{"formula": "SrAl4", "sg": "I4/mmm, no. 139", "case": "in the SrGa4 lattice", "xc": "PBEsol", "DOS within ~0.2 eV of EF [states/eV per atom]": 0.260}
{"formula": "PdSe2Br6", "sg": "P-1, no. 2", "xc": "optB86b-vdW", "remark": "the crystal is unstable", "ΔE for Br(s) release [eV per Br atom]": 0.00}